First-principles data

compound  symmetry  case  theory  remark  result
Ru₂WV₅  I4/mmm  -  r2SCAN  -  interband ε2 (0.5 eV) 82; interband ε2 (0.75 eV) 64; interband ε2 (1 eV) 53; interband ε2 (1.25 eV) 36; interband ε2 (1.5 eV) 32; interband ε2 (2 eV) 30
AlN  F-43m  -  r2SCAN  -  electron density of states mass 0.80 m_e; effective density of conduction states at 300 K 1.8e+19 per cm³; hole mass 1.4 m_e; hole density of states mass 8.5 m_e; effective density of valence states at 300 K 6.2e+20 per cm³; distance to the next valence band 0.00 eV
MnYGe  Pnma  -  r2SCAN  metallic, and in good metals electrons carry most of the heat  bulk over shear modulus 1.34; longitudinal sound speed 5.23 km/s; transverse sound speed 3.20 km/s; mean sound speed 3.53 km/s; Debye temperature 387 K; minimum lattice thermal conductivity 0.88 W/(m K)
V4CrAl  P2/m  -  r2SCAN  -  plasma frequency 2.50 eV; rms Fermi velocity 2.07 ×10⁵ m/s; resistivity times mean free path 17.3 ×10⁻¹⁶ Ω m²; lowest plasma frequency 2.21 eV; highest plasma frequency 2.77 eV; resistivity times mean free path along best axis 14.8 ×10⁻¹⁶ Ω m²
Ba₄OBr₆  P6₃mc  electrons as charge carriers  r2SCAN + spin-orbit coupling  -  Seebeck coefficient at 900 K (doping 1e+18 per cm³) -746 μV/K; Seebeck coefficient at 900 K (doping 1e+19 per cm³) -548 μV/K; Seebeck coefficient at 900 K (doping 1e+20 per cm³) -350 μV/K; Seebeck coefficient at 900 K (doping 1e+21 per cm³) -157 μV/K
ZnPd₉Sc₂  P4/mmm  -  r2SCAN  -  states at the Fermi level per eV per atom of its element (Sc 3d) 0.40; states at the Fermi level per eV per atom of its element (Pd 4d) 0.74; states at the Fermi level per eV per atom of its element (Zn 3d) 0.014
GaRbCl₄  Pnma  electrons as charge carriers  HSE06 + spin-orbit coupling  -  Seebeck coefficient at 600 K (doping 1e+18 per cm³) -504 μV/K; Seebeck coefficient at 600 K (doping 1e+19 per cm³) -309 μV/K; Seebeck coefficient at 600 K (doping 1e+20 per cm³) -136 μV/K; Seebeck coefficient at 600 K (doping 1e+21 per cm³) -52 μV/K
Ca₂SrTe₃  Immm  H at an interstitial site (Hᵢ), in the growth that favours it most  r2SCAN+rVV10 with HSE06 band edges  -  formation energy with Fermi level in mid gap 2.03 eV
RhHfO2(BO3)  Cc  -  r2SCAN  -  volume 10 Å³/atom
RbCrCl3  P-1  -  r2SCAN+U+rVV10  -  field gradient Vzz (Rb) 2.81 ×10²¹ V/m²; field gradient's asymmetry (Rb) 0.47; quadrupole coupling size (Rb) 9.06 MHz; highest NQR line (Rb) 4.69 MHz
RuCaN  P4₂/mmc  -  PBEsol  -  energy of formation -0.5 eV/atom
Mg₃Ba₂H₁₀  C2/m  -  r2SCAN  -  density 3.13 g/cm³; energy above competing phases -2 meV/atom; cohesive energy 2.64 eV/atom